Calculated properties

Crystal  Symmetry  Method  Computed band gap [eV]
Ba2GeAsN  P21/m  hybrid DFT (HSE06)  0.48
Cs2TcH9  P-62m, #189  hybrid DFT (HSE06)  5.75